r²SCAN+rVV10 predicts that Mg4(BH4)(BO3)2F (P2) (remark: without LO-TO splitting) has an ω$_{max}$(Γ) of 2465 cm^-1.
PBEsol gives MoCdInF6 (P312) (remark: without LO-TO splitting) an ω$_{max}$(Γ) of 466 cm^-1.